| crystal | symmetry | functional | result |
|---|---|---|---|
| In3GaTeSe3 | Cm | HSE06+D3(BJ) | calculated largest gap near EF 0.793 eV; calculated energy gap between occupied and unoccupied states 0.793 eV |
| CaV2O5 | P21/m | r2SCAN50 | calculated largest gap near EF 8.044 eV; calculated energy gap between occupied and unoccupied states 8.044 eV; largest local spin magnetic moment μ_spin 1.039 μ_B |